According to r2SCAN+rVV10, C17H15N2O2 [Cc] has a total magnetic moment per formula unit of 1.00 μB.
At the optB86b-vdW+SOC level, Ti2Fe3S4 [Cm] (remark: another spin order may be lower) shows a net moment per formula unit of 7.24 μB.
At the HSE06+D3 level, BiGeTe3 [P-31m] shows a magnetic moment of 0.00 μB/formula unit.
At the r2SCAN+rVV10 level, K2MgGeTe4 [I-42m] shows a total spin moment per formula unit of 0.00 μB.
According to r2SCAN meta-GGA, VPbO2 [R-3m] (remark: another spin order may be lower) has a magnetic moment of 1.83 μB per formula unit.
At the r2SCAN meta-GGA level, half-Heusler HfCoAs shows a magnetic moment of 0.00 μB/formula unit.
According to HSE06+D3, Mg(PO2F2)2·2H2O [P-1] has a total spin moment of 0.00 μB per formula unit.
According to DFT (PBE), TiNbMo [P-3m1] has a net moment of 0.00 μB/formula unit.
At the DFT (PBE) level, U3N2Se2 [R-3m] shows a magnetic moment per formula unit of 0.58 μB.
At the r2SCAN+rVV10 level, chalcopyrite AgAlTe2 shows a magnetic moment of 0.00 μB/formula unit.
At the r2SCAN+U level, Cu2CdMnIn2O6 [Pm] shows a magnetic moment of 0.00 μB per formula unit.
At the HSEsol level, BiBe26Se27 [F-43m] shows a magnetic moment per formula unit of 0.00 μB.